Simulation summary

r2SCAN+rVV10 predicts that C5H8IN3 (space group No. 14) has a 2p-projected electron count per C site in the occupied bands of 2.6, a mean energy of the filled carbon 2p states measured from the valence band edge of -6.09 eV, a 1s-projected electron count per H site in the occupied bands of 0.6, a mean energy of the filled hydrogen 1s states measured from the valence band edge of -6.69 eV, a 2p-projected electron count per N site in the occupied bands of 3.3 and a mean energy of the filled nitrogen 2p states measured from the valence band edge of -5.42 eV.
r2SCAN meta-GGA predicts that TbCr4Al8 (space group I4/mmm) has a 5d-projected electron count per Tb site in the occupied bands of 2.3, a mean energy of the filled terbium 5d states measured from the Fermi level of -2.46 eV, a 3d-projected electron count per Cr site in the occupied bands of 5.1, a mean energy of the filled chromium 3d states measured from the Fermi level of -2.45 eV, a 3p-projected electron count per Al site in the occupied bands of 2.2 and a mean energy of the filled aluminum 3p states measured from the Fermi level of -3.64 eV.
r2SCAN meta-GGA gives CaPt2Ga4 (space group No. 62) a 5d-projected electron count per Pt site in the occupied bands of 9.0, a mean energy of the filled platinum 5d states measured from the Fermi level of -3.82 eV, a 4s-projected electron count per Ga site in the occupied bands of 1.2, a mean energy of the filled gallium 4s states measured from the Fermi level of -6.57 eV, a 4p-projected electron count per Ga site in the occupied bands of 2.2 and a mean energy of the filled gallium 4p states measured from the Fermi level of -3.58 eV.
r2SCAN meta-GGA predicts that Pt4CuAl3 (space group No. 139) has a 5d-projected electron count per Pt site in the occupied bands of 9.1, a mean energy of the filled platinum 5d states measured from the Fermi level of -4.41 eV, a 3d-projected electron count per Cu site in the occupied bands of 9.8, a mean energy of the filled copper 3d states measured from the Fermi level of -2.90 eV, a 3p-projected electron count per Al site in the occupied bands of 2.2 and a mean energy of the filled aluminum 3p states measured from the Fermi level of -5.28 eV.
r2SCAN meta-GGA predicts that NaLiInF5 (space group No. 15) has a 5s-projected electron count per In site in the occupied bands of 0.4, a mean energy of the filled indium 5s states measured from the valence band edge of -3.83 eV, a 5p-projected electron count per In site in the occupied bands of 0.5, a mean energy of the filled indium 5p states measured from the valence band edge of -2.14 eV, a 2p-projected electron count per F site in the occupied bands of 5.7 and a mean energy of the filled fluorine 2p states measured from the valence band edge of -1.06 eV.
r2SCAN+rVV10 predicts that Eu2Ge2Se5 (space group No. 14) has a 4p-projected electron count per Se site in the occupied bands of 4.5 and a mean energy of the filled selenium 4p states measured from the valence band edge of -3.58 eV.
r2SCAN meta-GGA predicts that RhPt3Sn (space group No. 63) has a 5p-projected electron count per Sn site in the occupied bands of 2.6 and a mean energy of the filled tin 5p states measured from the Fermi level of -5.07 eV.
r2SCAN meta-GGA predicts that NiRh4Ga3 (space group No. 47) has a 4p-projected electron count per Ga site in the occupied bands of 2.1 and a mean energy of the filled gallium 4p states measured from the Fermi level of -4.55 eV.